La6CoIr2Au (R3) by DFT (r2SCAN) -> colour CIELAB (L*) 76, colour CIELAB (a*) 0.00, colour CIELAB (b*) 3, colour CIELAB (C*) 3
ScCoC (C2/m, monoclinic) by DFT (r2SCAN) -> colour CIELAB (L*) 76, colour CIELAB (a*) 0.00, colour CIELAB (b*) 2, colour CIELAB (C*) 2
Zr5Ru4Ir (P4/mmm, tetragonal) by DFT (r2SCAN) -> colour CIELAB (L*) 75, colour CIELAB (a*) 3, colour CIELAB (b*) 1, colour CIELAB (C*) 3
Sc2VC3 (Pbam, orthorhombic) by DFT (r2SCAN) -> colour CIELAB (L*) 68, colour CIELAB (a*) 1, colour CIELAB (b*) 2, colour CIELAB (C*) 3